Ga16Co3Y4 in P4/mmm, No. 123, (001) facet by RPBE => E_ads(O) from RPBE -0.91 eV, ΔE_ads(CO) at the RPBE level -1.85 eV, relative adsorption energy E_ad(O) − E_ad(CO) at the RPBE level 0.95 eV